| Crystal | Space group | Functional | Result |
|---|---|---|---|
| LaSbTe$_3$ | Cmcm, #63 | r²SCAN+rVV10 | unit cell volume (20 atoms) 666.4 Å³ |
| K$_5$NaI$_6$O$_{18}$ | P1, #1 | r²SCAN | unit cell volume 525.3 Å³; number of atoms in the cell 30; volume per atom 17.51 Å³ |
| Pd$_3$TeS$_2$ | R32, #155 | PBEsol | unit cell volume (hexagonal axes) 632.8 Å³; number of atoms in the cell 36; volume per atom 17.58 Å³ |
| ZnAl | Cmmm | LDA | unit cell volume (4 atoms) 61.50 Å³ |
| CuScSSe | C2/m, #12 | HSE06 | unit cell volume (Z = 4) 318.4 Å³ |
| CaF$_2$ | Fm$\bar{3}$m, #225 | PBEsol | unit cell volume 159.8 Å³; number of atoms in the cell 12; volume per atom 13.32 Å³ |
| γ-InSe | R3m, #160 | PBE | unit cell volume (hexagonal axes) 405.5 Å³; number of formula units Z 6 |
| CoZnRhO4 | P4122 | PBE+U | unit cell volume (28 atoms) 313.9 Å³ |
| MoBr$_3$ | P6$_3$/mcm, #193 | r²SCAN+U+rVV10 | unit cell volume 239.2 Å³; number of formula units Z 2 |
| Cu$_2$AgPSe$_4$ | I$\bar{4}$2m, #121 | r²SCAN | unit cell volume 348.0 Å³; number of atoms in the cell 16 |
| WC-type VN | P$\bar{6}$m2, #187 | AM05 | unit cell volume (2 atoms) 16.78 Å³ |
| Ag2ZrTe3 | C2/m | r²SCAN+rVV10 | unit cell volume 666.7 Å³; number of formula units Z 4; volume per atom 27.78 Å³ |
| ZnCdO$_2$ | Cm, #8 | PET-MAD-S 1.6 (machine-learned potential) | unit cell volume (24 atoms) 331.6 Å³ |
| NbNiIrPt | Pmmm | PBEsol | unit cell volume (Z = 1) 56.31 Å³ |
| GaPO$_4$ | C2, #5 | PBE | unit cell volume (24 atoms) 310.8 Å³; volume per atom 12.95 Å³ |
| 8H-ZnS | P6$_3$mc, #186 | HSE06 | unit cell volume 319.0 Å³; number of atoms in the cell 16 |
| NbZrW2C4 | P2/m | r²SCAN | unit cell volume (Z = 1) 88.99 Å³ |
| Ca5Pu3N8 | R-3m | r²SCAN | unit cell volume (hexagonal axes) 710.4 Å³; number of atoms in the cell 48 |
| LaScS2 | P4/mmm | HSE06 | unit cell volume (Z = 1) 87.64 Å³ |
| Au$_2$Nb$_3$ | I4/mmm, #139 | PBE | unit cell volume 179.3 Å³; number of atoms in the cell 10; volume per atom 17.93 Å³ |
| Zn2HfSiO6 | R3 | MACE-MPA-0 (machine-learned potential) | unit cell volume (hexagonal axes) 307.7 Å³; number of formula units Z 3; volume per atom 10.26 Å³ |
| ZnBaO$_2$ | Cmcm, #63 | rigid-ion Morse (force field) | unit cell volume (16 atoms) 247.8 Å³ |
| Hf2Au3Ag | P4mm | PBEsol | unit cell volume (Z = 1) 107.7 Å³ |
| YLa$_3$O$_6$ | R$\bar{3}$, #148 | HSE06 | unit cell volume (hexagonal axes) 1043 Å³; number of atoms in the cell 60 |